With r2SCAN with HSE06 band edges, we obtain for Zr_Sm in KNaSmTaO5 (space group P4/nmm) (remark: further charges may be stable) a non-4f unpaired-electron count for net charge +1 of 0.00 and a non-4f unpaired-electron count for net charge 0 of 1. With r2SCAN+rVV10 with HSE06 band edges, we obtain for Pr on Mg's site in MgTe (space group F-43m) (remark: further charges may be stable) a non-4f unpaired-electron count for net charge +1 of 0.00 and a non-4f unpaired-electron count for net charge 0 of 1. Calculations on Mg_Er in zircon-type ErPO4 with r2SCAN with HSE06 band edges (remark: further charges may be stable) yield a non-4f unpaired-electron count for net charge 0 of 1 and a non-4f unpaired-electron count for net charge -1 of 0.00. Calculations on Pr_Li in LiSi2N3 (space group Cmc2_1) with r2SCAN with HSE06 band edges yield a non-4f unpaired-electron count for net charge +2 of 0.00, a non-4f unpaired-electron count for net charge +1 of 1, a non-4f unpaired-electron count for net charge 0 of 0.00, a non-4f unpaired-electron count for net charge -1 of 1 and a non-4f unpaired-electron count for net charge -2 of 0.00. Calculations on Pr_Sr in double perovskite Sr2InTaO6 with r2SCAN with HSE06 band edges yield a non-4f unpaired-electron count for net charge +1 of 0.00, a non-4f unpaired-electron count for net charge 0 of 1 and a non-4f unpaired-electron count for net charge -1 of 0.00. Calculations on Pm on Ag's site in AgZnAlF6 (space group P-31c) with r2SCAN with HSE06 band edges (remark: further charges may be stable) yield a non-4f unpaired-electron count for net charge +2 of 0.00 and a non-4f unpaired-electron count for net charge +1 of 1. Calculations on Tb_K in K6Si2O7 (space group P2_1/c) (site multiplicity 4, Wyckoff letter e, coordinates 0.29 0.53 0.05) with r2SCAN with HSE06 band edges (remark: further charges may be stable) yield a non-4f unpaired-electron count for net charge +2 of 0.00 and a non-4f unpaired-electron count for net charge +1 of 1. Calculations on Pr on Ga's site in Ga2GeSe (space group I-42d) with r2SCAN with HSE06 band edges yield a non-4f unpaired-electron count for net charge +2 of 0.00, a non-4f unpaired-electron count for net charge +1 of 1 and a non-4f unpaired-electron count for net charge 0 of 0.00. Calculations on Tb on Ge's site in Ge(SeO3)2 (space group P21/c) with r2SCAN with HSE06 band edges yield a non-4f unpaired-electron count for net charge +2 of 1, a non-4f unpaired-electron count for net charge +1 of 0.00, a non-4f unpaired-electron count for net charge 0 of 1 and a non-4f unpaired-electron count for net charge -1 of 0.00. Calculations on interstitial Nd in NdCuS2 (space group P21/c) with r2SCAN with HSE06 band edges (remark: further charges may be stable) yield a non-4f unpaired-electron count for net charge +3 of 0.00, a non-4f unpaired-electron count for net charge +2 of 1 and a non-4f unpaired-electron count for net charge +1 of 0.00. Calculations on Mg_Nd in Ruddlesden–Popper Nd2Ti2O5S2 with r2SCAN with HSE06 band edges (remark: further charges may be stable) yield a non-4f unpaired-electron count for net charge 0 of 1 and a non-4f unpaired-electron count for net charge -1 of 0.00. Calculations on Nd on La's site in La4SiO8 (space group Pnma) (site 4c at 0.01 0.25 0.01) with r2SCAN with HSE06 band edges (remark: further charges may be stable) yield a non-4f unpaired-electron count for net charge 0 of 0.00, a non-4f unpaired-electron count for net charge -1 of 1 and a non-4f unpaired-electron count for net charge -2 of 0.00.